With r2SCAN+rVV10, we obtain for Cs2SbBr4 (space group I4/mmm) a volume of the conventional unit cell of 590.2 Å³, a number of formula units Z of 2 and a volume per atom of 42.16 Å³.
With SOGGA, we obtain for In5AsSb4 (space group Cm) a volume of the conventional unit cell of 658.1 Å³ and a number of formula units Z of 2.
With r²SCAN, we obtain for SrKAsO4 (space group P212121) a volume of the conventional unit cell of 428.4 Å³ and a number of atoms in the cell of 28.
With HSE, we obtain for potassium cadmium oxide (K2Cd2O3) (space group P21/c) a volume of the conventional unit cell of 257.5 Å³ and a number of formula units Z of 2.
With r²SCAN, we obtain for BeLa2SiO2 (space group P63/mmc) a volume of the conventional unit cell (Z = 2) of 219.6 Å³.
Calculations on BiCuW2O8 (space group P-1) with GGA-PBE yield a volume of the conventional unit cell (Z = 1) of 166.9 Å³ and a volume per atom of 13.91 Å³.
With r²SCAN, we obtain for sodium magnesium manganese selenide (Na2MgMnSe4) (space group C2/m) a volume of the conventional unit cell (Z = 2) of 345.3 Å³.
With DFT-LDA, we obtain for H4NBr (space group P-43m) a volume of the conventional unit cell (6 atoms) of 58.35 Å³ and a volume per atom of 9.726 Å³.